Simulation summary

crystal; symmetry; functional; volume [Å³ per atom]
Ca5Fe6O14; Cmc2_1; r2SCAN; 13.8